Calculated properties

* Ca2Pt3Ge2 (C2/m): r2SCAN conventional cell volume (Z = 2) 268.2 Å³
* Cu1 Li4 Mg2 Rb5 S9 Te1 Zn3 (P1, triclinic): r2SCAN+rVV10 conventional cell volume (Z = 1) 562.0 Å³, volume per atom 22.48 Å³